Simulation summary

Crystal & Space group & System & Method & Single-atom helium binding energy in the host [eV] & Relaxation volume Ω$_{rel}$ of an interstitial helium atom [Å3] & Total magnetic moment of the cell with one extra He atom relative to the pristine cell [Bohr magnetons] \\
\hline
ZnHfN$_{2}$ & Pm & He interstitial (He$_{\mathrm{i}}$) & DFT (r2SCAN) & -1.43 & 3.3 & 0.00 \\